| Crystal | Symmetry | System | Theory | Result |
|---|---|---|---|---|
| rhombohedral PbSb2Te4 | R-3m, No. 166 | (10-14)-oriented surface, Te-terminated, with Sb beneath | r2SCAN+rVV10 | perpendicular relaxation of the outermost tellurium atoms away from the slab's central plane -0.09 Å |
| B20 cobalt monosilicide | P213, No. 198 | (100)-oriented surface, CoSi-terminated, with CoSi beneath | r2SCAN | perpendicular relaxation of the outermost silicon atoms away from the slab's central plane -0.06 Å; perpendicular relaxation of the outermost cobalt atoms away from the slab's central plane -0.14 Å |
| monoclinic Au2P3 | C2/m, No. 12 | (111)-oriented surface, terminated by a half-occupied layer of Au, with P beneath | r2SCAN | perpendicular relaxation of the outermost gold atoms away from the slab's central plane -1.08 Å |
| monoclinic SrIrO4 | C2/c, No. 15 | (001)-oriented surface, O-terminated, with O and SrIr beneath | r2SCAN | perpendicular relaxation of the outermost oxygen atoms away from the slab's central plane 0.37 Å |
| Mg2ZnN2 | I4/mmm | (110) surface, ending in Mg2ZnN2 over Mg2ZnN2 | r2SCAN | perpendicular relaxation of the outermost magnesium atoms away from the slab's central plane -0.07 Å; perpendicular relaxation of the outermost zinc atoms away from the slab's central plane 0.21 Å; perpendicular relaxation of the outermost nitrogen atoms away from the slab's central plane 0.01 Å |
| orthorhombic thorium(IV) selenide | Pnma, No. 62 | (011)-oriented surface, Se-terminated, with Se and Th beneath | r2SCAN+rVV10 | perpendicular relaxation of the outermost selenium atoms away from the slab's central plane -0.13 Å |
| orthorhombic ScTeSe | Cmcm, No. 63 | (001)-oriented surface, ScTeSe-terminated, with ScTeSe beneath | r2SCAN+rVV10 | perpendicular relaxation of the outermost scandium atoms away from the slab's central plane -0.54 Å; perpendicular relaxation of the outermost tellurium atoms away from the slab's central plane 0.50 Å; perpendicular relaxation of the outermost selenium atoms away from the slab's central plane -0.08 Å |
| trigonal AlGeO3 | P-31m, No. 162 | (10-10)-oriented surface, AlO2-terminated, with Ge2O2 beneath | r2SCAN | perpendicular relaxation of the outermost aluminum atoms away from the slab's central plane -0.22 Å; perpendicular relaxation of the outermost oxygen atoms away from the slab's central plane 0.06 Å |
| orthorhombic Hf2N2S | Immm, No. 71 | (101)-oriented surface, Hf-terminated, with N beneath | r2SCAN | perpendicular relaxation of the outermost hafnium atoms away from the slab's central plane -0.22 Å |
| tetragonal Ca2Cu6P5 | I4/mmm, No. 139 | (107)-oriented surface, Cu-terminated, with CuP beneath | r2SCAN | perpendicular relaxation of the outermost copper atoms away from the slab's central plane -0.60 Å |
| emplectite (BiCuS2) | - | (001)-oriented surface, S-terminated, with Cu beneath | r2SCAN+rVV10 | perpendicular relaxation of the outermost sulfur atoms away from the slab's central plane 0.14 Å |
| orthorhombic Tm(SeO3)Cl | Pnma, No. 62 | (101)-oriented surface, terminated by O (out of SeO), with Se (out of SeO) and Cl beneath | r2SCAN | perpendicular relaxation of the outermost oxygen atoms away from the slab's central plane -0.08 Å |
| cubic barium difluoride | Fm-3m, No. 225 | (331)-oriented surface, F-terminated, with Ba beneath | r2SCAN | perpendicular relaxation of the outermost fluorine atoms away from the slab's central plane -0.07 Å |
| monoclinic Ba2Cu2O3 | C2/m, No. 12 | (100)-oriented surface, O-terminated, with Ba beneath | r2SCAN | perpendicular relaxation of the outermost oxygen atoms away from the slab's central plane -0.17 Å |
| tetragonal BaRh2B2 | I4/mmm, No. 139 | (101)-oriented surface, B-terminated, with Rh beneath | r2SCAN | perpendicular relaxation of the outermost boron atoms away from the slab's central plane -0.13 Å |
| CeCo2Ge2 | I4/mmm | (103) surface, ending in Co over Ge | r2SCAN | perpendicular relaxation of the outermost cobalt atoms away from the slab's central plane -1.03 Å |